Crystal & Space group & System & Method & Result \\
\hline
ordered Cs0.5K0.5CdAs0.25P0.75 & Cm, #8 & at 2 GPa & CHGNet 0.3.0 (machine-learned potential) & lowest optical phonon frequency at Γ (imaginary shown as negative) -30.19 cm-1 \\
MgCrO4 & I41/amd & - & DFT (PBEsol) & lowest optical phonon frequency at Γ (imaginary shown as negative) 69.24 cm-1; direction-averaged optical dielectric constant 4.191; polarization-averaged long-wavelength refractive index 2.047 \\
Ca2Ag2SeTeF2 & P4mm, #99 & - & DFT (r2SCAN) & lowest optical phonon frequency at Γ (imaginary shown as negative) 44.70 cm-1; direction-averaged optical dielectric constant 5.797; polarization-averaged long-wavelength refractive index 2.408 \\
NaAl2BiO6 & R3, #146 & on the lattice of NaTi2BiO6 & DFT (r2SCAN) & lowest optical phonon frequency at Γ (imaginary shown as negative) 133.7 cm-1 \\